{"compound": "C20H31N8O11V3Zn2", "space_group": "P1", "method": "r2SCAN+rVV10", "formation energy [eV per atom]": -0.6}
{"compound": "ZnPtF6", "space_group": "R-3", "system": "Co on Zn's site", "method": "r2SCAN with HSE06 band edges", "remark": "further charges may be stable", "trap level Et − Ev (+1/0) [eV]": 1.29, "trap depth Ec − Et (+1/0) [eV]": 3.07}
{"compound": "antiperovskite Ca3SnO", "space_group": "Pm-3m", "system": "interstitial Sn (Sn_i)", "method": "r2SCAN with HSE06 band edges", "remark": "further charges may be stable", "unpaired electron count at charge 0": 0.00, "unpaired electron count at charge -1": 1, "unpaired electron count at charge -2": 0.00}
{"compound": "tetragonal NaPuMoO4(SO4)", "space_group": "I-4", "method": "r2SCAN+U", "Pu 6d orbital occupancy per atom": 1.1, "barycentre of the filled part of the Pu 6d band referenced to the valence band edge Ev [eV]": -5.71, "Pu 5f orbital occupancy per atom": 5.1, "barycentre of the filled part of the Pu 5f band referenced to the valence band edge Ev [eV]": -0.86, "Mo 4d orbital occupancy per atom": 3.4, "barycentre of the filled part of the Mo 4d band referenced to the valence band edge Ev [eV]": -6.00}
{"compound": "PdNi5", "space_group": "Cmmm", "method": "EAM (force field)", "V/N [Å3/atom]": 12}
{"compound": "cubic Sr2MnHfO6", "space_group": "Fm-3m", "method": "r2SCAN+U shifted to the HSE06 gap", "energy at which direct absorption first reaches 10 per micrometre [eV]": 4.00, "direct absorption coefficient at 589 nm [per μm]": 0.00, "maximum theoretical PV efficiency for a 0.5-micrometer-thick absorber (direct absorption only) [%]": 0.1}
{"compound": "EuMgSi", "space_group": "Pnma", "method": "r2SCAN meta-GGA", "volume scaling exponent of the magnetic moment": -0.01, "inverse volume compressibility [GPa]": 49.5}
{"compound": "γ-Si3N4", "space_group": "Fd-3m", "system": "interstitial H, in the growth that favours it most", "method": "r2SCAN with HSE06 band edges", "energy of defect formation with the Fermi level at the gap centre [eV]": 2.58}